DFT results

HSE06 predicts that Nb3Au (P4/mmm) has a unit cell volume (Z = 1) of 70.65 Å³ and a volume per atom of 17.66 Å³. LDA predicts that Ge2Si (I-4m2) has a unit cell volume (12 atoms) of 260.1 Å³. HSE06 predicts that Pt3TaSc2 (Immm) has a unit cell volume of 218.1 Å³, a number of formula units Z of 2 and a volume per atom of 18.18 Å³. r²SCAN gives RuO2F2 (P41212) a unit cell volume of 237.6 Å³ and a number of atoms in the cell of 20. PET-MAD-S 1.6 (machine-learned potential) predicts that Bi3Y3La3Te2Se (Cm) has a unit cell volume of 766.5 Å³ and a number of atoms in the cell of 24. r²SCAN predicts that CuWTiHf (Imm2) has a unit cell volume (8 atoms) of 130.1 Å³. r²SCAN+D4 gives La2GeI2 (P-3m1) a unit cell volume (5 atoms) of 191.6 Å³. LDA gives MnTiLa2O6 (Fm-3m) a unit cell volume (Z = 4) of 439.7 Å³ and a volume per atom of 10.99 Å³.